Computed values

ThGa$_{12}$ (Fm$\bar{3}$m, no. 225) by DFT-r2SCAN → unit cell volume 1144 Å³, number of atoms in the cell 52
MgGa$_{2}$O$_{4}$ (R3m, no. 160) by DFT-PBEsol → unit cell volume (hexagonal axes, Z = 6) 433.7 Å³
TiNbRh$_{4}$Al$_{2}$ (Pmm2, no. 25) by DFT-PBEsol → unit cell volume (8 atoms) 115.6 Å³
Ge (I4$_{1}$/amd, no. 141) by MACE-MPA-0 (machine-learned potential) → unit cell volume 93.53 Å³, number of atoms in the cell 4, volume per atom 23.38 Å³
TiMoCN (R3m, no. 160) by DFT-PBE → unit cell volume (hexagonal axes, 12 atoms) 121.1 Å³, volume per atom 10.09 Å³
Fe$_{2}$Ni$_{3}$Pd$_{4}$ (C2/m, no. 12) by PET-OMat-S (machine-learned potential) → unit cell volume 236.8 Å³, number of formula units Z 2
Ca$_{2}$IrO$_{4}$ (I4/mmm, no. 139) by MACE-MPA-0 (machine-learned potential) → unit cell volume (14 atoms) 182.9 Å³
Pb$_{2}$HgSnSe$_{4}$ (R$\bar{3}$m, no. 166) by PET-OMat-S (machine-learned potential) → unit cell volume (hexagonal axes) 672.2 Å³, number of atoms in the cell 24, volume per atom 28.01 Å³